First-principles data

- Cr2N in P-31m: r²SCAN+D3 lattice constant a 4.826 Å, lattice constant c 4.515 Å; vs experimental value: a = 4.806, c = 4.478 Å (hexagonal)
- strontium manganese iron oxide (Sr3MnFeO7) in #107: r²SCAN lattice constant a 3.827 Å, lattice constant c 19.95 Å
- intermetallic PtAu3 in #12: r²SCAN lattice constant a 9.505 Å, lattice constant b 2.940 Å, density 19.31 g/cm³, mean distance to the nearest neighbour 2.845 Å, β of the conventional cell 100.8 °, shortest distance from Pt to its first shell of neighbours 2.841 Å
- Si3C4 in #44, B on the C site (BC) (site 6 of 8), 12.5% B: r²SCAN lattice constant a 2.926 Å, lattice constant b 3.056 Å, lattice constant c 31.59 Å, mean distance from the doped site to its 4 nearest neighbours 1.940 Å, change in volume per atom 2.894 %